Calculated properties

O3-NaTiS2 in R-3m
functional: HISS
density of states within about 0.4 eV of the Fermi energy: 0.480 states/eV per atom

CaCu3O4 in #65, scandium replacing calcium (Sc(Ca)), 1 in 4
functional: LDA
density of states within about 0.4 eV of the Fermi energy: 0.363 states/eV per atom
total magnetic moment per cell: 0.000 μB
maximum local spin moment: 0.000 μB